{"formula": "Mg5InSn3", "sg": "P63/mcm", "xc": "r2SCAN", "unscreened plasma energy of free electrons [eV]": 4.88, "least unscreened plasma energy over polarisations [eV]": 4.17, "lowest plasmon [eV]": 12.60, "plasmonic quality −ε1/ε2 at 633 nm": 0.93, "sunlight absorbed by an opaque piece [%]": 21, "daylight through a 10 nm film [%]": 14}
{"formula": "AuAg", "sg": "P-6m2", "xc": "HSE12s", "remark": "without LO-TO splitting", "highest zone-center phonon frequency [cm⁻¹]": 125}
{"formula": "Zr2Cr4Si5", "sg": "Ibam", "xc": "r2SCAN", "net magnetic moment [μB per atom]": 0.00}
{"formula": "LaY4Te5", "sg": "Immm", "xc": "r2SCAN+rVV10", "wavelength (dip in reflectance) [nm]": 470, "reflectance (dip in reflectance) [%]": 9}
{"formula": "Ru2TiNiAl4", "sg": "P4mm", "xc": "PBEsol", "computed band gap [eV]": 0.00}
{"formula": "CaRhNiGa2", "sg": "I-4m2", "xc": "HSE06", "computed band gap [eV]": 0.00}
{"formula": "CaPdP2O7", "sg": "Imma", "case": "electron carriers", "xc": "HSE06+SOC", "Seebeck coefficient at 900 K (doping 1e+18 per cm³) [μV/K]": -766, "Seebeck coefficient at 900 K (doping 1e+19 per cm³) [μV/K]": -567, "Seebeck coefficient at 900 K (doping 1e+20 per cm³) [μV/K]": -369, "Seebeck coefficient at 900 K (doping 1e+21 per cm³) [μV/K]": -167}
{"formula": "Ca2Pd3Bi2", "sg": "C2/m", "xc": "r2SCAN", "states at the Fermi level [per eV per atom]": 0.44}